{"compound": "Pu2Ir5B4", "space_group": "Fmmm", "method": "r2SCAN", "Pu spin moment magnitude (with SOC) [μ_B]": 4.71, "total spin magnetization with SOC [μB per formula unit]": 10.11}
{"compound": "CuNiTe4", "space_group": "C2/m", "method": "r2SCAN", "CIELAB lightness": 87, "colour parameter a*": 0.00, "CIELAB b*": 7, "chroma (C*_ab)": 7}
{"compound": "CeNiAl4", "space_group": "Cmcm, No. 63", "method": "r2SCAN", "ħω_p [eV]": 2.21, "rms Fermi velocity ⟨v_F²⟩^(1/2) [×10⁵ m/s]": 2.42, "λ × ρ_0 [×10⁻¹⁶ Ω m²]": 28.7, "minimum plasma energy ħω_p [eV]": 2.00, "Drude plasma energy (maximum over directions) [eV]": 2.50, "product of resistivity and electron mean free path along the most favourable axis [×10⁻¹⁶ Ω m²]": 23.3}
{"compound": "Ac2SH4", "space_group": "R-3m, No. 166", "method": "PBEsol", "minimum optical phonon frequency ω_min at the Γ point (imaginary modes negative) [cm^-1]": 65.18, "ε_∞ (isotropic average)": 6.442, "n_avg (long-wavelength limit, mean over directions)": 2.538, "optical birefringence (extraordinary minus ordinary)": -0.059}
{"compound": "Sr2SnO4", "space_group": "Fddd", "method": "r2SCAN", "strong-absorption onset (α = 10 μm⁻¹) [eV]": 4.092, "spectral reflectance at 589 nm [%]": 9.634, "refractive index at 589 nm": 1.900, "imaginary refractive index (589 nm)": 0.000, "refractive index at 193 nm": 2.148, "imaginary refractive index (193 nm)": 0.451}
{"compound": "NdDy", "space_group": "R3m, No. 160", "method": "r2SCAN+rVV10", "remark": "4f moments left out", "magnetic moment [μ_B/atom]": 0.02}
{"compound": "Ti3Ni2Zn3", "space_group": "P-62m", "method": "MACE-MPA-0 (machine-learned potential)", "bulk modulus [GPa]": 115}
{"compound": "C4H20B4Cl2P2O6", "space_group": "P-1, No. 2", "method": "HSE06+D3", "calculated band gap E_g [eV]": 5.28}
{"compound": "Eu3Sc2O7", "space_group": "Cmc21, No. 36", "method": "r2SCAN", "magnetic moment [μ_B/atom]": 0.52}
{"compound": "Mg8Au2In", "space_group": "Imm2, No. 44", "method": "r2SCAN", "ħω_p [eV]": 5.59, "rms Fermi velocity ⟨v_F²⟩^(1/2) [×10⁵ m/s]": 8.87, "λ × ρ_0 [×10⁻¹⁶ Ω m²]": 14.8, "minimum plasma energy ħω_p [eV]": 5.31, "Drude plasma energy (maximum over directions) [eV]": 5.96, "product of resistivity and electron mean free path along the most favourable axis [×10⁻¹⁶ Ω m²]": 13.2}
{"compound": "CuIn2PSe2", "space_group": "I-4m2, No. 119", "system": "electron carriers", "method": "r2SCAN + spin-orbit coupling", "remark": "The undoped crystal's own electrons and holes change the coefficient by 10 μV/K or more up to 10¹⁸ per cm³ at 600 K and up to 10¹⁹ at 900 K, and the second set's often at heavier doping and lower temperature too. Those values hang on the gap, and on giving electrons and holes the same relaxation time. r2SCAN usually makes a gap too narrow", "thermopower at 300 K for a doping level of 1e+19 cm⁻³ [uV/K]": -49}
{"compound": "TiNbV", "space_group": "P4/nmm, No. 129", "method": "r2SCAN", "bulk modulus [GPa]": 127}
{"compound": "IrSF", "space_group": "P3m1", "method": "HSE06 + spin-orbit coupling", "S_a (undoped, 900 K) [uV/K]": -198, "Seebeck coefficient along c at zero doping and T = 900 K [uV/K]": 330}
{"compound": "Nb4FeGa", "space_group": "P4/mcc, No. 124", "method": "r2SCAN", "elastic stiffness C11 [GPa]": 281, "elastic stiffness C12 [GPa]": 118, "elastic stiffness C13 [GPa]": 115, "elastic stiffness C33 [GPa]": 306, "elastic stiffness C44 [GPa]": 105, "elastic stiffness C66 [GPa]": 88.4}
{"compound": "InGa6Sb7", "space_group": "I-4m2, No. 119", "method": "BEEF-vdW", "calculated band gap E_g [eV]": 0.00}
{"compound": "SrAlSn3", "space_group": "I4mm, No. 107", "method": "r2SCAN", "reflectance at 450 nm [%]": 66, "reflectance at 550 nm [%]": 60, "reflectance at 633 nm [%]": 60, "reflectance at 650 nm [%]": 59}